DFT results

ZnIn2SnO6 in P-6m2 by PBE → cell volume V (Z = 1) 132.2 Å³, volume per atom 13.22 Å³
IrZn$_2$TlSe$_4$ in No. 164 by HSE06 → unit cell volume (Z = 1) 184.9 Å³
Nb$_2$WS$_6$ in No. 187 by rev-vdW-DF2 → volume of the unit cell 172.7 Å³, number of atoms in the cell 9
LiSe in No. 194 by CAM-B3LYP → cell volume (8 atoms) 157.4 Å³
SiCl4 in I-43m by r2SCAN+D3(BJ) → conventional cell volume 328.4 Å³, number of atoms in the cell 10
Mo$_2$S$_3$Se in No. 156 by LDA → cell volume V 105.9 Å³, number of formula units Z 1
BiSrBaBr in No. 166 by optB88-vdW → volume of the conventional unit cell (hexagonal axes, Z = 6) 1005 Å³
LiFeO2 in C2/c by r²SCAN → unit cell volume 285.4 Å³, number of formula units Z 8, volume per atom 8.920 Å³